rhombohedral Ni2MnTi3(PO4)6 [#146]
functional: r2SCAN+U
electron effective mass me* along the c direction: 19 m_0

hexagonal BaIn2P2 (barium indium phosphide) [#194]
functional: r2SCAN+rVV10
effective mass of electrons in the (001) plane: 0.34 m_0
electron effective mass me* along the c direction: 0.75 m_0

monoclinic AgHP2O6 [#15]
functional: r2SCAN+rVV10
electron effective mass along a: 0.64 m_0
electron effective mass along [010]: 1.1 m_0
conduction-band effective mass normal to the (001) plane: 1.2 m_0

rhombohedral CsEr6CI12 [#148]
functional: r2SCAN+rVV10
effective mass of electrons in the (001) plane: 3.5 m_0
electron effective mass me* along the c direction: 1.8 m_0